Computed values

Within DFT (r2SCAN), TaMnPd₆ (space group P4/mmm) is found to have a unit-cell volume of 120.6 Å³ and a number of atoms in the cell of 8.
Within PET-OMAD-S+D3(BJ) (machine-learned potential), monoclinic indium(II) selenide is found to have a unit-cell volume (8 atoms) of 190.2 Å³.
Within DFT (PBEsol), marcasite-type iron diselenide (space group Pnnm) (remark: doubtful) is found to have a unit-cell volume of 95.53 Å³, a number of atoms in the cell of 6 and a volume per atom of 15.92 Å³.
Ir₃Pt (space group R3̄m) was studied in MACE-MPA-0 (machine-learned potential), where its unit-cell volume (hexagonal axes) equals 175.6 Å³, its number of atoms in the cell equals 12 and its volume per atom equals 14.64 Å³.
HfTiZr₄Sn₄ (space group P4/m) was studied in HISS, where its unit-cell volume (10 atoms) equals 218.6 Å³.
LiInC (space group F4̄3m) was studied in PBEsol+D3(BJ), where its unit-cell volume equals 148.7 Å³ and its number of formula units Z equals 4.
Within DFT (r2SCAN), Li₄Sm₃Ge₄ (space group Immm) is found to have a unit-cell volume of 430.8 Å³, a number of atoms in the cell of 22 and a volume per atom of 19.58 Å³.
wurtzite cadmium(II) telluride (space group P6₃mc) was studied in SevenNet-l3i5 (machine-learned potential), where its unit-cell volume (4 atoms) equals 145.6 Å³.
Within r2SCAN+rVV10, Ag₂Ta₂Se₅ (space group P2₁/c) is found to have a unit-cell volume of 1639 Å³ and a number of atoms in the cell of 72.
Ba2HfTiO6 (space group Fm-3m) was studied in DFT (r2SCAN), where its unit-cell volume equals 544.0 Å³ and its number of atoms in the cell equals 40.
Within DFT-LDA, FePt₂Zn (space group P4/mmm) is found to have a unit-cell volume (4 atoms) of 53.16 Å³ and a volume per atom of 13.29 Å³.
LaAgInGa₂ (space group Imm2) was studied in hybrid DFT (HSE06), where its unit-cell volume equals 223.5 Å³ and its number of atoms in the cell equals 10.